Rb8Sb2Se (space group Immm, no. 71) / r2SCAN+rVV10 shifted to the HSE06 gap / refractive index n (λ → ∞): 2.37 / high-frequency dielectric constant ε∞: 5.62 / refractive index n (λ = 589 nm): 2.78 / long-wavelength Δn: 0.071 / birefringence at 589 nm: 0.276 / lowest photon energy with direct absorption coefficient α_dir ≥ 1 μm⁻¹: 1.21 eV
Pr2MgNi2 (space group P4/mbm, no. 127) / r2SCAN (remark: metallic, and in good metals electrons carry most of the heat) / bulk modulus divided by modulus of rigidity: 2.54 / longitudinal acoustic velocity: 3.88 km s⁻¹ / transverse elastic wave velocity vt: 1.97 km s⁻¹ / vm: 2.21 km s⁻¹ / Debye temperature: 234 K / lower limit of lattice thermal conductivity: 0.55 W m⁻¹ K⁻¹
SrGa4Sn4 (space group P42/nmc, no. 137) / r2SCAN / occupation n_5p per Sn atom: 2.4 / occupied Sn 5p band center relative to the Fermi level: -3.17 eV
ordered Rb1.5Na0.5BeF4 (space group P-3m1, no. 164), p-type conduction / HSE06+SOC (remark: The holes are so heavy that they may hop rather than move in bands, which the calculation assumes) / Seebeck coefficient at 600 K and a carrier concentration of 1e+18 cm⁻³: 852 μV/K / Seebeck coefficient at 600 K and a carrier concentration of 1e+19 cm⁻³: 654 μV/K / Seebeck coefficient at 600 K and a carrier concentration of 1e+20 cm⁻³: 456 μV/K / Seebeck coefficient at 600 K and a carrier concentration of 1e+21 cm⁻³: 257 μV/K
KP2Po (space group P21/m) / r2SCAN+rVV10 / nearest-neighbour spacing d(P–P): 2.22 angstrom / P–Po nearest-neighbor distance: 2.61 angstrom / K–P nearest-neighbor distance: 3.38 angstrom
Gd3RhAl3Ge2 (space group P-62m, no. 189) / r2SCAN / occupation n_3p per Al atom: 2.1 / occupied Al 3p band center relative to the Fermi level: -3.39 eV / occupation n_4s per Ge atom: 1.3 / occupied Ge 4s band center relative to the Fermi level: -9.07 eV / occupation n_4p per Ge atom: 3.0 / occupied Ge 4p band center relative to the Fermi level: -2.90 eV
BaCaGa4O8 (space group Imm2) / r2SCAN / convex hull distance ΔE_hull: 0.0 meV/atom / cohesion energy: 5.20 eV per atom / density: 4.97 g/cc
CaCuP (space group P63/mmc, no. 194) / r2SCAN / lattice vibrational free energy at 50 K: 36 meV/atom / lattice vibrational free energy at 100 K: 33 meV/atom / lattice vibrational free energy at 200 K: 18 meV/atom / lattice vibrational free energy at 298 K: -8 meV/atom / lattice vibrational free energy at 600 K: -129 meV/atom / lattice vibrational free energy at 1000 K: -349 meV/atom
BaTe4O9 (space group C2/c, no. 15), O vacancy, site (0.01, 0.5, 0.06), multiplicity 8, Wyckoff letter f / r2SCAN with HSE06 band edges (remark: further charges may be stable) / (+2/0) thermodynamic transition level above the valence band edge: 1.92 eV / (+2/0) thermodynamic transition level below the conduction band edge: 2.38 eV
HgCd2Te3 (space group Cmc21), at 300 K / r2SCAN+rVV10 / frequency at which the normalised accumulated lattice thermal conductivity for 100 nm crystallites reaches 50%: 34 cm-1 / frequency at which the normalised accumulated lattice thermal conductivity for 100 nm crystallites reaches 90%: 80 cm-1
CrCo5 (space group Cm, no. 8) / r2SCAN / DOS(EF): 0.88 per eV per atom
CaZn2GaSi (space group I-4m2, no. 119) / r2SCAN / optical absorption per unit volume of a small spherical particle in water between 400 and 700 nm: 11 μm²/μm³ / optical absorption per unit volume of a small spherical particle in water between 700 and 1350 nm: 4.9 μm²/μm³
Mg2Ni2Sn (space group Immm, no. 71) / r2SCAN (remark: metallic, and in good metals electrons carry most of the heat) / electronic contribution to the thermal conductivity at 300 K (Wiedemann–Franz law): 65 W m⁻¹ K⁻¹ / bulk modulus divided by modulus of rigidity: 2.30 / longitudinal acoustic velocity: 4.98 km s⁻¹ / transverse elastic wave velocity vt: 2.61 km s⁻¹ / vm: 2.92 km s⁻¹ / Debye temperature: 341 K / lower limit of lattice thermal conductivity: 0.87 W m⁻¹ K⁻¹
V2CrFe (space group P4/mmm, no. 123) / r2SCAN / optical absorption per unit volume of a small spherical particle in water between 400 and 700 nm: 8.7 μm²/μm³ / optical absorption per unit volume of a small spherical particle in water between 700 and 1350 nm: 4.6 μm²/μm³
NaAgF4 (space group I4/mcm, no. 140) / HSE06 / calculated Eg: 3.45 eV
MgZr3N4 (1 0 0) (space group I4/mmm, no. 139), t_film = 11.3 Å / HSE06 (remark: doubtful: it includes the strain energy of another functional's geometry) / surface energy γ: 1.48 J/m^2